{"compound": "NaBiHf2O6", "space_group": "Pc, No. 7", "method": "r²SCAN", "total magnetic moment [μB per formula unit]": 0.00}
{"compound": "InSb", "space_group": "Pa-3, No. 205", "method": "r2SCAN+rVV10", "total magnetic moment [μB per formula unit]": 0.00}
{"compound": "AgNbSe2", "space_group": "P63mc", "method": "r2SCAN+rVV10", "total magnetic moment [μB per formula unit]": 0.00}
{"compound": "VF2Cl2", "space_group": "P2/c", "method": "HISS", "total magnetic moment [μB per formula unit]": 1.0}
{"compound": "BiIn3Te2", "space_group": "P-3m1, No. 164", "method": "r2SCAN+rVV10", "total magnetic moment [μB per formula unit]": 0.00}
{"compound": "Rh7Ga8", "space_group": "R-3m, No. 166", "method": "r²SCAN", "total magnetic moment [μB per formula unit]": 0.00}
{"compound": "NbCo2Ir", "space_group": "Fm-3m, No. 225", "method": "PBEsol", "remark": "another spin order may be lower", "total magnetic moment [μB per formula unit]": 1.93}
{"compound": "CaNi(CO3)2", "space_group": "R-3", "method": "r2SCAN+U", "remark": "the magnetic order is undecided", "total magnetic moment [μB per formula unit]": 2.0}